Simulation summary

At the HSE level, ScOF (R-3m) shows a calculated bandgap of 6.3 eV.

At the r²SCAN level, Re2VTi (Fm-3m) shows a calculated bandgap of 0.0 eV.